When Lu6In3PN2 (C2/m) is calculated with HSE12s, the conventional cell volume is 510.5 Å³ and the number of formula units Z is 2.
We ran PET-OMat-S (machine-learned potential) on Si4C3Ge (Pmn2_1) and found that its conventional cell volume (Z = 2) is 202.9 Å³.
We ran PBE on CaAgAs (P-62m) and found that its conventional cell volume (Z = 3) is 196.0 Å³ and its volume per atom is 21.78 Å³.
When CdHgZnS3 (P3m1) is calculated with PBE, the conventional cell volume is 147.3 Å³ and the number of formula units Z is 1.
We ran r²SCAN on Zn3(BO3)2 (R-3c) and found that its conventional cell volume (hexagonal axes, Z = 6) is 756.4 Å³ and its volume per atom is 11.46 Å³.
We ran r²SCAN on Zr4Ti3 (P-6) and found that its conventional cell volume (Z = 3) is 437.9 Å³ and its volume per atom is 20.85 Å³.
We ran HSE06+D3 on Sr2SI2 (P-3m1) and found that its conventional cell volume is 188.7 Å³, its number of atoms in the cell is 5 and its volume per atom is 37.74 Å³.
When FeCo2Ni (Fm-3m) is calculated with r²SCAN, the conventional cell volume is 177.4 Å³ and the number of atoms in the cell is 16.